First-principles data

1. monoclinic Sc₄BiAsSe₂ (P2/m): DFT (r2SCAN) minimum scandium–selenium bond distance d_min 2.72 Å, minimum scandium–arsenic bond distance d_min 2.73 Å, minimum scandium–bismuth bond distance d_min 2.89 Å
2. orthorhombic Ge₇C (Amm2): DFT-PBEsol volume per atom 19.9 A^3/atom
3. GeS/PdS₂ van der Waals heterostructure: r2SCAN+rVV10 with HSE06 band edges CBO (top layer relative to the bottom layer) 0.817 eV
4. monoclinic In₃Ga₃SSe₅ (Cm): SevenNet-0+D3(BJ) (machine-learned potential) lowest ω_opt(Γ) (< 0 if imaginary) 34.64 cm^-1
5. orthorhombic Ca₂YS₃ (Immm): DFT (r2SCAN) C_abs/V of a small sphere in water (400–700 nm) 4.5 μm²/μm³, C_abs/V of a small sphere in water (700–1350 nm) 38 μm²/μm³
6. monoclinic CaAl₂SiO₆ (Cc): DFT (r2SCAN) elastic modulus c44 109 GPa, elastic modulus c55 74.4 GPa, elastic modulus c66 93.1 GPa, elastic modulus c15 24.3 GPa, elastic modulus c25 16.1 GPa, elastic modulus c35 -3.5 GPa
7. orthorhombic ScPd₈Al₂ (Immm): DFT (r2SCAN) minimum palladium–aluminum bond distance d_min 2.54 Å, minimum scandium–palladium bond distance d_min 2.70 Å
8. Im-3m Fe(100) on Fm-3m SrTe(100): r2SCAN+rVV10 (remark: this method failed a lab check: work of separation) work per unit area to separate the interface into two free surfaces 0.92 J/m²